Simulation summary

Within r2SCAN, Ca4AgIn12 (Im-3m, #229) is found to have an ε″ (interband, 3 eV) of 7.9 and an ε″ (interband, 5 eV) of 4.7.
rhombohedral LaAlO3 (R-3c, #167) (+1% equibiaxial strain in (10-10)) was studied in PET-OMat-S (machine-learned potential), where its ΔE vs. the undeformed cell equals 1.341 meV per atom and its average of the two in-plane principal stresses (tension taken as positive) equals 2.920 GPa.
Within r2SCAN, Y3MgPd12 (P4/mmm, #123) is found to have a g(EF) of 0.65 per eV per atom.
CaTiS3 (Pnma) was studied in HSE06 with spin–orbit coupling, where its undoped conductivity σ along lattice vector a divided by scattering time τ at 600 K equals 0.00042 ×10¹⁸ per Ω m s, its undoped conductivity σ along lattice vector a divided by scattering time τ at 900 K equals 0.022 ×10¹⁸ per Ω m s, its σb/τ (undoped, 600 K) equals 0.00067 ×10¹⁸ per Ω m s, its σb/τ (undoped, 900 K) equals 0.029 ×10¹⁸ per Ω m s, its σc/τ (undoped, 600 K) equals 0.00042 ×10¹⁸ per Ω m s and its σc/τ (undoped, 900 K) equals 0.021 ×10¹⁸ per Ω m s.
A neutral S-on-Te antisite (site 3 of 3) in ordered GaTe0.375Se0.125S0.5 (P1, #1) (supercell size: 32 atoms, reference: pure elements) was studied in PBEsol+D3(BJ) (remark: doubtful: it includes the strain energy of another functional's geometry), where its ΔEf equals -0.6 eV.
Within r2SCAN shifted to the HSE06 gap, Ca3NpO6 (R-3, #148) is found to have a direct absorption onset at α = 1 μm⁻¹ of 5.30 eV, a calculated onset energy in excess of the band gap Eg of 0.95 eV, a direct absorption onset at α = 10 μm⁻¹ of 5.49 eV, a direct optical absorption coefficient α at λ = 589 nm of 0.00 per μm and an ideal solar cell efficiency for a 0.5 μm thick absorber with direct absorption only of 0.0 %.
CaRh3B2(10-10) surface (P6/mmm, #191) (terminated by CaRh over B) was studied in r2SCAN, where its work function Φ equals 4.1 eV.
Ba2Cu3O5 (Cmmm, #65) was studied in r2SCAN+U, where its mean sound velocity (Debye average) equals 3.11 km/s, its max. P-wave velocity VP over all directions equals 6.54 km/s, its minimum acoustic velocity v_min over all propagation directions equals 1.85 km/s, its polycrystalline specific acoustic impedance ρv_L equals 32.1 MRayl and its Cahill–Watson–Pohl κL,min at room temperature equals 0.90 W m⁻¹ K⁻¹.